{"formula": "Zn10LaBa", "sg": "Pmmm", "xc": "DFT (r2SCAN)", "quadrupole coupling size (La) [MHz]": 8.54, "highest NQR line (La) [MHz]": 1.81}
{"formula": "Al4Pd2RuLa", "sg": "R-3m", "xc": "DFT (r2SCAN)", "quadrupole coupling size (Ru) [MHz]": 4.90, "highest NQR line (Ru) [MHz]": 1.47, "field gradient Vzz (Pd) [×10²¹ V/m²]": -1.86, "field gradient's asymmetry (Pd)": 0.00, "quadrupole coupling size (Pd) [MHz]": 29.7, "highest NQR line (Pd) [MHz]": 8.92}
{"formula": "SnZnRb2Br6", "sg": "R-3", "xc": "r2SCAN+rVV10", "quadrupole coupling size (Br) [MHz]": 189, "highest NQR line (Br) [MHz]": 94.3}
{"formula": "Tl2LiNaCl4", "sg": "Imma", "xc": "r2SCAN+rVV10", "quadrupole coupling size (Li) [MHz]": 0.047, "highest NQR line (Li) [MHz]": 0.024}
{"formula": "NdCu3Ru4O12", "sg": "Im-3", "xc": "r2SCAN+U", "quadrupole coupling size (Ru) [MHz]": 44.9, "highest NQR line (Ru) [MHz]": 12.0, "field gradient Vzz (O) [×10²¹ V/m²]": -7.59, "field gradient's asymmetry (O)": 0.50, "quadrupole coupling size (O) [MHz]": 4.70, "highest NQR line (O) [MHz]": 1.35}
{"formula": "Ga2Au2MgLa", "sg": "P-3m1", "xc": "DFT (r2SCAN)", "quadrupole coupling size (Mg) [MHz]": 1.40, "highest NQR line (Mg) [MHz]": 0.420, "field gradient Vzz (Ga) [×10²¹ V/m²]": 6.44, "field gradient's asymmetry (Ga)": 0.00, "quadrupole coupling size (Ga) [MHz]": 26.6, "highest NQR line (Ga) [MHz]": 13.3}
{"formula": "MgCrAu6", "sg": "P4/mmm", "xc": "DFT (r2SCAN)", "quadrupole coupling size (Cr) [MHz]": 0.486, "highest NQR line (Cr) [MHz]": 0.243}
{"formula": "Ni14CrMo", "sg": "P4/mmm", "xc": "DFT (r2SCAN)", "quadrupole coupling size (Cr) [MHz]": 0.152, "highest NQR line (Cr) [MHz]": 0.076}
{"formula": "Ca2Ba2OSe2F2", "sg": "I4/mmm", "xc": "DFT (r2SCAN)", "quadrupole coupling size (Ca) [MHz]": 7.24, "highest NQR line (Ca) [MHz]": 1.55, "field gradient Vzz (O) [×10²¹ V/m²]": 3.44, "field gradient's asymmetry (O)": 0.00, "quadrupole coupling size (O) [MHz]": 2.13, "highest NQR line (O) [MHz]": 0.638}
{"formula": "(XeF2)(N2O4)", "sg": "P-1", "xc": "r2SCAN+rVV10", "quadrupole coupling size (N) [MHz]": 1.46, "highest NQR line (N) [MHz]": 1.20, "field gradient Vzz (F) [×10²¹ V/m²]": 23.4, "field gradient's asymmetry (F)": 0.01}
{"formula": "Ca2TiVO6", "sg": "P21/c", "xc": "r2SCAN+U", "quadrupole coupling size (Ti) [MHz]": 23.4, "highest NQR line (Ti) [MHz]": 5.00, "field gradient Vzz (V) [×10²¹ V/m²]": 6.44, "field gradient's asymmetry (V)": 0.08, "quadrupole coupling size (V) [MHz]": 8.10, "highest NQR line (V) [MHz]": 1.73}
{"formula": "C5H8LiNO4", "sg": "P212121", "xc": "r2SCAN+rVV10", "quadrupole coupling size (N) [MHz]": 3.17, "highest NQR line (N) [MHz]": 2.66}
{"formula": "MgBa", "sg": "Imma", "xc": "DFT (r2SCAN)", "quadrupole coupling size (Mg) [MHz]": 1.33, "highest NQR line (Mg) [MHz]": 0.362}
{"formula": "InZn2Au2Ba", "sg": "P-3m1", "xc": "DFT (r2SCAN)", "quadrupole coupling size (Zn) [MHz]": 17.3, "highest NQR line (Zn) [MHz]": 5.19, "field gradient Vzz (In) [×10²¹ V/m²]": 4.28, "field gradient's asymmetry (In)": 0.00, "quadrupole coupling size (In) [MHz]": 80.0, "highest NQR line (In) [MHz]": 13.3}
{"formula": "Sc2GeTe4", "sg": "C2/m", "xc": "r2SCAN+rVV10", "quadrupole coupling size (Ge) [MHz]": 2.47, "highest NQR line (Ge) [MHz]": 0.410}
{"formula": "CaCo2Ga", "sg": "R-3m", "xc": "DFT (r2SCAN)", "quadrupole coupling size (Co) [MHz]": 21.6, "highest NQR line (Co) [MHz]": 4.64, "field gradient Vzz (Ga) [×10²¹ V/m²]": 15.2, "field gradient's asymmetry (Ga)": 0.00, "quadrupole coupling size (Ga) [MHz]": 62.8, "highest NQR line (Ga) [MHz]": 31.4}